Simulation summary

| Compound | Space group | Theory | Remark | ΔEf [eV atom⁻¹] |
|---|---|---|---|---|
| triclinic CrVO₃ | #1 | r2SCAN+U | - | -2.44 |
| triclinic C₆H₁₁N₂O₄P | #2 | r2SCAN+rVV10 | - | -0.63 |
| tetragonal PmGdO₂I₂ | #99 | r2SCAN+rVV10 | - | -3.00 |
| rhombohedral Pb₄HgS₅ | #166 | r2SCAN meta-GGA | - | -0.54 |
| trigonal LaTiRuO₆ | #149 | r2SCAN+U | - | -2.70 |
| C16H12O5 | P-1 | r2SCAN+rVV10 | - | -0.25 |
| RbOsF6 | R-3m | optB86b-vdW | doubtful: it includes the strain energy of another functional's geometry | -2.21 |
| Fr2AgBiBr3Cl3 | Fmm2 | GGA-PBEsol | - | -1.30 |